Crystal; Symmetry; Method; Remark; Total magnetic moment per formula unit [μB]
Ta2HfO6; #136; DFT-r2SCAN; -; 0.00
V5AgO8; #53; DFT-r2SCAN; another spin order may be lower; 10.00
SnMnK; #129; DFT-PBE; -; 0.00
Nb2HgTe4; #156; r2SCAN+rVV10; -; 0.00